Task: estimate the a hydrogen-like model (on r2SCAN+rVV10's band mass) result for an I_{Te} center in Na₃(OH)Te in R3m (remark: a hydrogen-like estimate).
Answer: HSE06 dopant donor ionization energy EC − ED 0.02 eV and deepest defect level from the nearest band edge (HSE06) 0.02 eV